First-principles data

| compound | symmetry | functional | result |
|---|---|---|---|
| La3Rh2Pd2Sn4 | Immm | r²SCAN | energy above the ground-state hull 39 meV atom⁻¹; atomization energy per atom 4.88 eV per atom; N(E_F) 0.50 per eV per atom; Sommerfeld parameter γ from the bare DOS at E_F 13.0 mJ/(mol K²); density ρ 8.19 g cm⁻³; SOC-corrected formation energy -0.882 eV per atom |
| Fe₆TaP₄ | P-6m2 | r²SCAN | energy above the ground-state hull 88 meV atom⁻¹; atomization energy per atom 4.87 eV per atom; N(E_F) 0.54 per eV per atom; Sommerfeld parameter γ from the bare DOS at E_F 14.0 mJ/(mol K²); density ρ 8.30 g cm⁻³; SOC-corrected formation energy -0.370 eV per atom |
| GaNi₂Mg | P4/mmm | r²SCAN | energy above the ground-state hull 61 meV atom⁻¹; atomization energy per atom 3.75 eV per atom; N(E_F) 0.53 per eV per atom; Sommerfeld parameter γ from the bare DOS at E_F 5.00 mJ/(mol K²); density ρ 6.84 g cm⁻³ |
| In₄Rh₅V | P4/mmm | r²SCAN | energy above the ground-state hull 25 meV atom⁻¹; atomization energy per atom 4.62 eV per atom; N(E_F) 0.54 per eV per atom; Sommerfeld parameter γ from the bare DOS at E_F 12.7 mJ/(mol K²); density ρ 10.65 g cm⁻³ |
| CrZrGe₂ | Pbam | r²SCAN | energy above the ground-state hull 0.0 meV atom⁻¹; atomization energy per atom 4.72 eV per atom; N(E_F) 0.55 per eV per atom; Sommerfeld parameter γ from the bare DOS at E_F 5.20 mJ/(mol K²); density ρ 7.22 g cm⁻³ |
| CrMo₃V₄ | P4/mmm | r²SCAN | energy above the ground-state hull 34 meV atom⁻¹; atomization energy per atom 4.96 eV per atom; N(E_F) 0.78 per eV per atom; Sommerfeld parameter γ from the bare DOS at E_F 14.80 mJ/(mol K²); density ρ 8.10 g cm⁻³ |
| IrSc₃B₇ | Cmcm | r²SCAN | energy above the ground-state hull 51 meV atom⁻¹; atomization energy per atom 6.49 eV per atom; N(E_F) 0.22 per eV per atom; Sommerfeld parameter γ from the bare DOS at E_F 5.7 mJ/(mol K²); density ρ 5.97 g cm⁻³; SOC-corrected formation energy -0.803 eV per atom |
| NiCoLaP₂ | I-4m2 | r²SCAN | energy above the ground-state hull 10 meV atom⁻¹; atomization energy per atom 5.05 eV per atom; N(E_F) 0.42 per eV per atom; Sommerfeld parameter γ from the bare DOS at E_F 4.95 mJ/(mol K²); density ρ 6.56 g cm⁻³ |